Calculated properties

GeSeS [Pmm2] by HSE06 + SOC => intrinsic S at 600 K -313 μV K⁻¹, intrinsic S at 900 K -216 μV K⁻¹
BeCdSn₂As₄ [I4̄2m] by HSE06 + SOC => intrinsic S at 300 K -564 μV K⁻¹, intrinsic S at 600 K -335 μV K⁻¹, intrinsic S at 900 K -233 μV K⁻¹
iridarsenite (IrAs₂) [P2₁/c] by r2SCAN + SOC (remark: The undoped crystal's own electrons and holes change the coefficient by 10 μV/K or more up to 10¹⁸ per cm³ at 900 K, and the second set's often at heavier doping and lower temperature too. Those values hang on the gap, and on giving electrons and holes the same relaxation time. r2SCAN usually makes a gap too narrow. HSE06 gives these bands a gap of 1.28 eV) => Seebeck coefficient S of the undoped material in its most conductive direction at 600 K 326 μV K⁻¹, Seebeck coefficient S of the undoped material in its most conductive direction at 900 K 203 μV K⁻¹, thermopower S at 600 K (undoped, direction of second-highest electrical conductivity) 380 μV K⁻¹, thermopower S at 900 K (undoped, direction of second-highest electrical conductivity) 278 μV K⁻¹, intrinsic thermopower along the third most conductive direction at 600 K 470 μV K⁻¹, intrinsic thermopower along the third most conductive direction at 900 K 300 μV K⁻¹
Zr₂Al₄C₅ [R3̄m] by r2SCAN + SOC (remark: The undoped crystal's own electrons and holes change the coefficient by 10 μV/K or more up to 10²¹ per cm³ at 300 K, up to 10²¹ at 600 K and up to 10²¹ at 900 K, and the second set's often at heavier doping and lower temperature too. Those values, of which some even have their sign reversed, hang on the overlap, and on giving electrons and holes the same relaxation time. r2SCAN can close a real gap. HSE06 gives these bands no gap) => Seebeck tensor component S_aa at 300 K without doping -3 μV K⁻¹, Seebeck tensor component S_aa at 600 K without doping -6 μV K⁻¹, Seebeck tensor component S_aa at 900 K without doping -8 μV K⁻¹, Seebeck coefficient along c at zero doping and T = 300 K -12 μV K⁻¹, Seebeck coefficient along c at zero doping and T = 600 K 0 μV K⁻¹, Seebeck coefficient along c at zero doping and T = 900 K 19 μV K⁻¹